Calculated properties

| compound | space group | theory | energy above the convex hull [meV atom⁻¹] | E_coh [eV/atom] | density of states at the Fermi energy [per eV per atom] | unenhanced Sommerfeld coefficient γ [mJ/(mol K²)] | crystal density [g/cm³] |
|---|---|---|---|---|---|---|---|
| Co4GeN | C2/c, #15 | r²SCAN | 173 | 4.48 | 0.49 | 6.96 | 8.48 |